DFT results

WMoRu in P4/nmm was studied in HSE06, where its unit-cell volume equals 91.06 Å³ and its number of atoms in the cell equals 6. GdCu3Al2 in Cmmm was studied in r2SCAN, where its cell volume V (12 atoms) equals 190.1 Å³. Within r2SCAN, Cs2AgF4 in Cmce is found to have a cell volume V (28 atoms) of 595.3 Å³. Y2Cu in C2/m was studied in r2SCAN, where its volume of the conventional unit cell equals 307.4 Å³, its number of formula units Z equals 4 and its volume per atom equals 25.62 Å³. Within r2SCAN+rVV10, LaP2 in P21/c is found to have a conventional cell volume of 272.6 Å³, a number of atoms in the cell of 12 and a volume per atom of 22.72 Å³. Na2MgTiS4 in I-4 was studied in r2SCAN, where its unit cell volume equals 400.5 Å³, its number of formula units Z equals 2 and its volume per atom equals 25.03 Å³. Within SCAN+rVV10, GeSe in Pm-3m is found to have a cell volume of 40.44 Å³ and a number of atoms in the cell of 2. double perovskite Sr2ZnUO6 was studied in r2SCAN, where its unit-cell volume equals 277.0 Å³ and its number of atoms in the cell equals 20. InGa3Sb2As2 in R3m was studied in PET-MAD-S 1.6 (machine-learned potential), where its unit cell volume (hexagonal axes) equals 654.0 Å³ and its number of formula units Z equals 3. AgIn2 in P6_3/mmc was studied in HSEsol, where its volume of the conventional unit cell (6 atoms) equals 129.7 Å³. TiTaRuCo in P4mm was studied in r2SCAN, where its cell volume V (Z = 1) equals 58.37 Å³ and its volume per atom equals 14.59 Å³. Within r2SCAN, Sn2TeSe in P4/mmm is found to have a conventional cell volume of 119.2 Å³ and a number of formula units Z of 1. Cu3MoO3F3 in R3 was studied in r2SCAN, where its conventional cell volume (hexagonal axes, Z = 3) equals 358.5 Å³. L12 CrPd3 was studied in BLYP (remark: not the ground state), where its unit cell volume equals 63.46 Å³ and its number of formula units Z equals 1. AlBN2 in Cm was studied in PBE+D3(BJ), where its cell volume equals 238.3 Å³, its number of atoms in the cell equals 24 and its volume per atom equals 9.930 Å³. Within PET-MAD-S 1.6 (machine-learned potential), SnGe3 in P-4m2 is found to have a volume of the unit cell of 104.0 Å³ and a number of atoms in the cell of 4. C14H16CuN4O5 in P-1 was studied in r2SCAN+rVV10, where its volume of the unit cell (80 atoms) equals 784.0 Å³. Ir2Ni4In2BC in I4/mmm was studied in SevenNet-l3i5 (machine-learned potential), where its unit cell volume equals 256.7 Å³ and its number of atoms in the cell equals 20. Within r2SCAN, Mn9Cd3CN2 in P-3m1 is found to have a volume of the conventional unit cell of 202.0 Å³ and a number of atoms in the cell of 15. Within LDA, CS2 in P6_3/mmc is found to have a unit cell volume (Z = 2) of 76.47 Å³. HfZr2TiS4O4 in C2 was studied in WC, where its unit cell volume equals 421.8 Å³, its number of formula units Z equals 2 and its volume per atom equals 17.58 Å³. ThTe2 in Immm was studied in r2SCAN+rVV10, where its unit cell volume equals 385.8 Å³ and its number of atoms in the cell equals 12. TcAlSi in I4mm was studied in r2SCAN+rVV10, where its volume of the conventional unit cell (Z = 2) equals 79.68 Å³. Within r2SCAN, MoSi2C3 in I-4m2 is found to have a conventional cell volume of 135.1 Å³ and a number of formula units Z of 2. Within PBE, In5As2Sb3 in R3m is found to have a conventional cell volume (hexagonal axes, 30 atoms) of 1011 Å³ and a volume per atom of 33.71 Å³. TiMoN2O2 in C2/m was studied in PET-OMat-S (machine-learned potential), where its cell volume equals 308.0 Å³ and its number of atoms in the cell equals 24. PdHf2O6 in C2/c was studied in r2SCAN, where its volume of the conventional unit cell (36 atoms) equals 399.2 Å³. Within vdW-DF-C09, Co2N in Pnnm is found to have a cell volume (Z = 2) of 53.70 Å³. Within r2SCAN, Ba2AlSn2 in Ibam is found to have a cell volume (Z = 4) of 749.4 Å³. C13H10N4S5 in C2 was studied in rVV10, where its unit-cell volume (64 atoms) equals 789.1 Å³ and its volume per atom equals 12.33 Å³. Rh3Ge in Pm-3m was studied in r2SCAN+rVV10, where its volume of the unit cell equals 54.88 Å³, its number of formula units Z equals 1 and its volume per atom equals 13.72 Å³. SrPbYTaO6 in P4_2/n was studied in r2SCAN, where its unit-cell volume equals 571.6 Å³ and its number of formula units Z equals 4.